Within r²SCAN, Ba2NbN3 in #15 is found to have a nearest-neighbour bond length d(Nb–N) of 1.90 Å and a nearest-neighbour bond length d(Ba–N) of 2.76 Å.

Rb5AgP2 in #194 was studied in r2SCAN+rVV10, where its nearest-neighbour bond length d(Ag–P) equals 2.42 Å, its nearest-neighbour bond length d(Rb–P) equals 3.35 Å and its nearest-neighbour bond length d(Rb–Ag) equals 3.39 Å.

C11H12N2O2 in #4 was studied in r2SCAN+rVV10, where its nearest-neighbour bond length d(H–N) equals 1.02 Å, its nearest-neighbour bond length d(C–H) equals 1.08 Å, its nearest-neighbour bond length d(C–O) equals 1.23 Å and its C–C nearest-neighbor distance equals 1.39 Å.

Within r²SCAN, CaAc2TcO6 in P21/c is found to have a nearest-neighbour bond length d(Tc–O) of 2.03 Å, a nearest-neighbour bond length d(Ca–O) of 2.28 Å and a nearest-neighbour bond length d(Ac–O) of 2.50 Å.

Within r²SCAN, cobalt monogermanide (CoGe) in #12 is found to have a nearest-neighbour bond length d(Co–Ge) of 2.39 Å.

Within r²SCAN, MnRuAl12 in #38 is found to have a nearest-neighbour bond length d(Mn–Al) of 2.44 Å and a nearest-neighbour bond length d(Ru–Al) of 2.48 Å.

Within r²SCAN, La2Pt4ZnSi3 in #115 is found to have a nearest-neighbour bond length d(Pt–Si) of 2.42 Å, a nearest-neighbour bond length d(Pt–Zn) of 2.52 Å and a nearest-neighbour bond length d(La–Pt) of 3.25 Å.

Within r2SCAN+rVV10, C12H8F2OS in #2 is found to have a nearest-neighbour bond length d(C–H) of 1.08 Å, a C–C nearest-neighbor distance of 1.37 Å, a nearest-neighbour bond length d(O–S) of 1.44 Å and a nearest-neighbour bond length d(S–F) of 1.73 Å.

Mg3Ir2P2 in Cmcm was studied in r²SCAN, where its nearest-neighbour bond length d(Ir–P) equals 2.28 Å, its nearest-neighbour bond length d(Mg–Ir) equals 2.72 Å and its nearest-neighbour bond length d(Mg–P) equals 2.73 Å.

HoNiBi in #216 was studied in r²SCAN, where its nearest-neighbour bond length d(Ho–Ni) equals 2.77 Å and its nearest-neighbour bond length d(Ni–Bi) equals 2.77 Å.

Within r2SCAN+rVV10, WSeS in P-3m1 is found to have a nearest-neighbour bond length d(W–S) of 2.42 Å and a nearest-neighbour bond length d(W–Se) of 2.52 Å.

Sc2Pd3In5 in #36 was studied in r²SCAN, where its nearest-neighbour bond length d(Pd–In) equals 2.64 Å and its nearest-neighbour bond length d(Sc–Pd) equals 2.83 Å.